Simulation summary

Within the study of adsorption in HSE06 (starting from r2SCAN's structures), the (110) surface plane of NiRhGe₂ in Pmc2₁ is found to have a CO adsorption energy (HSE06) of -1.28 eV.